First-principles data

## orthorhombic TlAlSiO₄ [No. 62]
r2SCAN meta-GGA results
shear modulus: 34 GPa
Young's modulus: 87 GPa

## YMnRhGe2 [I-4m2]
r2SCAN meta-GGA results
largest spin moment within a sphere: 3.57 μB

## SrPd5Sn2 [Immm]
r2SCAN meta-GGA results
shear modulus: 20.6 GPa
Young's modulus: 57.8 GPa
Poisson ratio: 0.41
density: 8.89 g/cm³
hydrostatic bulk modulus: 99.2 GPa
universal anisotropy index: 1.3

## Na2B12H12 [P21/c], electrons
HSE06 + SOC results
Seebeck coefficient at 600 K (doping 1e+18 per cm³): -508 μV/K
Seebeck coefficient at 600 K (doping 1e+19 per cm³): -313 μV/K
Seebeck coefficient at 600 K (doping 1e+20 per cm³): -136 μV/K

## rhombohedral Ga₃VO₇ [No. 160], hole carriers
r2SCAN + SOC results
Seebeck coefficient at 300 K (doping 1e+18 per cm³): 699 μV/K
Seebeck coefficient at 300 K (doping 1e+19 per cm³): 501 μV/K
Seebeck coefficient at 300 K (doping 1e+20 per cm³): 305 μV/K
Seebeck coefficient at 300 K (doping 1e+21 per cm³): 126 μV/K

## 6H-silicon carbide (10-10), half a layer of SiC termination above SiC
r2SCAN meta-GGA results
surface energy: 3.64 J/m2
observed: SiC (hexagonal, P63mc): mean surface energy 3 J/m²

## Bi₂GeO₅(100) covered by InGa₃N₄(010) [wurtzite (11-20)]
r2SCAN+rVV10 results
work of separation: 2.51 J/m²
shortest distance across: 1.90 Å
interface dipole: -0.788 eV

## triclinic C₄H₅N₃O₅ [No. 2]
r2SCAN+rVV10 results
electron effective mass: 6.10 m_e

## triclinic C₈H₁₆N₂O₈S₂ [No. 2], -0.5% uniaxial strain along [001]
HSE06+D3 results
theoretical band gap: 4.79 eV

## Pm-3m ZrRh3(110) on I4mm Pb2ZrTiO6(110) [perovskite (100)]
r2SCAN+rVV10 results
remark: this method failed a lab check: work of separation
work of separation: 2.23 J/m²

## monoclinic In₂TiBr₂Cl₄ [No. 12]
r2SCAN+U+rVV10 results
electrons per atom (filled shells, In 5s): 1.9
band centre from the valence band top (filled shells, In 5s): -2.19 eV
electrons per atom (filled shells, In 5p): 0.8
electrons per atom (filled shells, Ti 3d): 2.4
electrons per atom (filled shells, Br 4p): 5.3
band centre from the valence band top (filled shells, Br 4p): -2.44 eV

## tetragonal In₇As₅Sb₂ [No. 119]
r2SCAN meta-GGA results
lowest optical phonon at the zone centre (negative if imaginary): 31.60 cm⁻¹
mean lattice thermal conductivity at 300 K: 11.06 W/(m K)
lattice thermal conductivity across the c axis at 300 K: 12.62 W/(m K)
mean lattice thermal conductivity at 300 K with a single isotope of each element: 11.09 W/(m K)

## rutile TiO2 [P42/mnm], holes
r2SCAN + SOC results
Seebeck coefficient at 900 K (doping 1e+18 per cm³): 731 μV/K
Seebeck coefficient at 900 K (doping 1e+19 per cm³): 533 μV/K
Seebeck coefficient at 900 K (doping 1e+20 per cm³): 336 μV/K
Seebeck coefficient at 900 K (doping 1e+21 per cm³): 153 μV/K

## SrIr2Zn5 [Immm]
r2SCAN meta-GGA results
resistivity times mean free path along worst axis: 20.4 ×10⁻¹⁶ Ω m²

## orthorhombic Ra₃SnS [No. 62]
r2SCAN meta-GGA results
theoretical band gap: 0.47 eV

## orthorhombic Ti₃W₂O₁₂ [No. 60]
HSE06 hybrid DFT results
formation energy: -2.62 eV/atom

## hexagonal Hf₆NiGe₂ [No. 189]
DFT-LDA results
density of states within about 0.2 eV of the Fermi level: 0.909 states/eV per atom

## tetragonal Cr₂Pd₉Zn [No. 123]
r2SCAN meta-GGA results
quadrupole coupling size (Zn): 0.467 MHz
highest NQR line (Zn): 0.140 MHz

## cubic CoGaAs [No. 216]
r2SCAN meta-GGA results
shear modulus: 37 GPa
Young's modulus: 102 GPa

## monoclinic ordered Zr₀.₂₅Ti₀.₇₅Se₂ [No. 10]
rev-vdW-DF2 results
formation energy: -1.19 eV/atom

## orthorhombic MgPtTe₂ [No. 71]
r2SCAN+rVV10 results
resistivity times mean free path along worst axis: 183 ×10⁻¹⁶ Ω m²

## monoclinic CuB₃S₄ [No. 12]
r2SCAN meta-GGA results
shear modulus: 61 GPa
Young's modulus: 148 GPa

## ZnP [Pbca]
r2SCAN meta-GGA results
gap slope with pressure: -41.0 meV/GPa
theoretical gap slope with log volume: 3.51 eV
theoretical least direct gap slope with log volume: -1.01 eV
hydrostatic bulk modulus: 85.6 GPa

## orthorhombic PdPtAg₄ [No. 47]
r2SCAN meta-GGA results
resistivity times mean free path along worst axis: 17.6 ×10⁻¹⁶ Ω m²

## Nb2Rh2Pd [C2/m]
r2SCAN meta-GGA results
electrons per atom (filled shells, Nb 4d): 4.1
band centre from the Fermi level (filled shells, Nb 4d): -2.61 eV
electrons per atom (filled shells, Rh 4d): 8.2
band centre from the Fermi level (filled shells, Rh 4d): -2.90 eV
electrons per atom (filled shells, Pd 4d): 9.2
band centre from the Fermi level (filled shells, Pd 4d): -3.67 eV

## amorphous Al₀.₈Si₀.₂O₀.₆₄N₀.₆₄
r2SCAN+rVV10 results
remark: a learned potential made the glass
density: 3.04 g/cm³

## orthorhombic Ti₂VN₃ (010) [No. 62]
r2SCAN meta-GGA results
surface energy: 1.49 J/m2

## triclinic Cs₇KZr₄Ti₆Ge₆O₃₅Te [No. 1]
r2SCAN meta-GGA results
shear modulus: 31 GPa
Young's modulus: 78 GPa

## Sr3NiInO6 [P21/c]
HSE06 hybrid DFT results
theoretical band gap: 2.35 eV

## monoclinic HgAs₂S₄ [No. 12]
r2SCAN + SOC results
r2SCAN gap with the coupling: 1.46 eV

## trigonal Ti₆O [No. 162], +2% uniaxial strain along [0001], other dimensions held
r2SCAN meta-GGA results
mean distance to the nearest neighbour: 2.101 Å
shortest distance from Ti to its first shell of neighbours: 2.101 Å
longest distance from Ti to its first shell of neighbours: 2.101 Å

## orthorhombic Sr₂RhIrAl₄ [No. 38]
r2SCAN meta-GGA results
elastic constant (C11): 127 GPa
elastic constant (C12): 57.9 GPa
elastic constant (C13): 33.3 GPa
elastic constant (C22): 155 GPa
elastic constant (C23): 18.4 GPa
elastic constant (C33): 88.9 GPa